Calculated properties

With HSE06, we obtain for NaInSnSe4 in I-4 a cell volume of 456.1 Å³ and a number of formula units Z of 2.
Calculations on ThPaGeTe in P4/nmm with r2SCAN yield a cell volume of 209.1 Å³, a number of formula units Z of 2 and a volume per atom of 26.14 Å³.
With MACE-MPA-0 (machine-learned potential), we obtain for Cs2Ge2Cl3Br3 in Cm a cell volume (20 atoms) of 740.1 Å³.
Calculations on PbSn4Te5 in R-3m with TM yield a cell volume (hexagonal axes, 30 atoms) of 946.8 Å³ and a volume per atom of 31.56 Å³.
With LAK, we obtain for Ba2SrMgO in P4/mmm a cell volume of 172.7 Å³ and a number of formula units Z of 1.
With r2SCAN, we obtain for Cs3SrCa2F9 in P-3m1 a cell volume (15 atoms) of 291.1 Å³.
Calculations on SrCaCu2As2 in P-3m1 with PBEsol yield a cell volume of 122.6 Å³, a number of formula units Z of 1 and a volume per atom of 20.43 Å³.
With r2SCAN+rVV10, we obtain for Sr3Al in P4/mmm a cell volume of 170.5 Å³ and a number of atoms in the cell of 4.
Calculations on ZnIn4N4S in R3m with PET-OMAD-S (machine-learned potential) yield a cell volume (hexagonal axes) of 485.4 Å³ and a number of formula units Z of 3.
Calculations on PbTi2SnS6 in P4/mmm with PBE yield a cell volume of 215.6 Å³ and a number of formula units Z of 1.
With PET-OMAD-S (machine-learned potential), we obtain for CuAu-ordered CuInSe2 a cell volume (Z = 1) of 96.40 Å³ and a volume per atom of 24.10 Å³.
Calculations on Fe3Al8 in C2/c with r2SCAN yield a cell volume of 596.2 Å³, a number of formula units Z of 4 and a volume per atom of 13.55 Å³.
With optB86b-vdW, we obtain for CuTiSe2 in R3m a cell volume (hexagonal axes) of 227.8 Å³, a number of atoms in the cell of 12 and a volume per atom of 18.98 Å³.
Calculations on cubic Laves phase TbAl2 with r2SCAN yield a cell volume of 484.3 Å³, a number of atoms in the cell of 24 and a volume per atom of 20.18 Å³.
With r2SCAN, we obtain for BaCd5 in P6/mmm a cell volume of 158.2 Å³ and a number of formula units Z of 1.
Calculations on Ga4Sb3As in I-42m with r2SCAN+rVV10 yield a cell volume of 429.6 Å³, a number of formula units Z of 2 and a volume per atom of 26.85 Å³.
With PET-OMat-S (machine-learned potential), we obtain for MgAg2In in Fm-3m a cell volume of 307.9 Å³, a number of atoms in the cell of 16 and a volume per atom of 19.24 Å³.
Calculations on B2 RuAl in Pm-3m with HSE06 yield a cell volume (2 atoms) of 26.24 Å³.
With PET-OMat-S (machine-learned potential), we obtain for CsMg3CdP3 in Pmm2 a cell volume (8 atoms) of 207.3 Å³.
Calculations on Ta5NbSi2 in P-4m2 with HSE06 yield a cell volume of 132.6 Å³ and a number of atoms in the cell of 8.
Calculations on HfReS2Se2 in P3m1 with PBE+D3(BJ) yield a cell volume of 247.4 Å³ and a number of formula units Z of 2.
Calculations on K3Cu3As2 in R-3m with r2SCAN yield a cell volume (hexagonal axes) of 586.8 Å³ and a number of formula units Z of 3.
With PBE, we obtain for Zn3Ge3Sb4F4 in Imm2 a cell volume of 608.9 Å³, a number of atoms in the cell of 28 and a volume per atom of 21.74 Å³.
Calculations on tetragonal rutile SnO2 with PET-OMAD-S (machine-learned potential) yield a cell volume (6 atoms) of 73.08 Å³.
With PBE, we obtain for GeSi3 in R3m a cell volume (hexagonal axes) of 255.4 Å³ and a number of formula units Z of 3.
With HSE03, we obtain for VCr7 in I4/mmm a cell volume (16 atoms) of 181.0 Å³.
Calculations on SnHg2ZnTe4 in R3m with PBE0 yield a cell volume (hexagonal axes) of 865.9 Å³ and a number of formula units Z of 3.
Calculations on Pr2O2Te in I4/mmm with r2SCAN yield a cell volume of 211.0 Å³, a number of atoms in the cell of 10 and a volume per atom of 21.10 Å³.
Calculations on Ba3Pt in Cmmm with r2SCAN+rVV10 yield a cell volume of 400.5 Å³ and a number of atoms in the cell of 8.
With PET-OMat-S (machine-learned potential), we obtain for HfTaSi in P4/nmm a cell volume (6 atoms) of 107.6 Å³.
With PBEsol, we obtain for Li2AgBiBr6 in R3 a cell volume (hexagonal axes) of 793.7 Å³ and a number of atoms in the cell of 30.
With PBEsol, we obtain for Zr6PdSi2 in P-62m a cell volume of 174.3 Å³, a number of atoms in the cell of 9 and a volume per atom of 19.37 Å³.